Calculated properties

Compound  Space group  System  Theory  Remark  γ_surf [J/m²]
NbMnSi  P-62m  (11-21) surface  r²SCAN  -  2.0
monoclinic Ba2 Ni1 O6 Te1 (100)  C2/m  -  r2SCAN+U  -  0.8
rhombohedral Mg1 S2 Sc1 (11-20)  R-3m  t_film = 9.0 Å  WC  doubtful: it includes the strain energy of another functional's geometry  1.1
triclinic Ca1 Ni1 O7 P2 (101)  P-1  outermost layer O, subsurface Ni  r2SCAN+U  -  0.5
tetragonal Al2 Ge3 Os2 Ru1 (110)  P-4n2  -  r²SCAN  may be polar  2.1
triclinic Cu1 Mn2 O24 P6 Ti3 (2-10)  P1  -  r²SCAN  may be polar  0.7
orthorhombic K2 S3 (001)  Cmc2₁  -  r²SCAN  -  0.2
α-CuNb₂O₆ (011)  -  outermost layer O, subsurface O, Nb, O, NbO, 2 O, O and Nb  r²SCAN  -  1.0